Simulation summary

Formula; Symmetry; System; Functional; Result
K2CeNpN4; P2/m; -; r²SCAN; CBM effective mass 7.00 m_0
C16H24CoKO10; R3, rhombohedral; -; r²SCAN+rVV10; "magnitude of the Co quadrupole coupling constant 6.61 MHz; highest NQR transition frequency for Co 1.42 MHz"
aluminium arsenite; R-3, rhombohedral; at 300 K; r²SCAN+rVV10; "lattice heat conductivity 38 W/(m K); monoisotopic lattice thermal conductivity 38 W/(m K); lattice thermal conductivity at a crystallite size of 100 nm 15 W/(m K); thermal diffusivity due to phonons 16 mm²/s; CV 2.32 MJ/(m³ K); heat-capacity-weighted anharmonic linewidth-to-frequency ratio in percent 0.89"
Au4AgSr2Sb3; P-4m2, tetragonal; -; r²SCAN+rVV10; worst-axis resistivity scaling figure of merit ρ0 × λ 37.0 ×10⁻¹⁶ Ω m²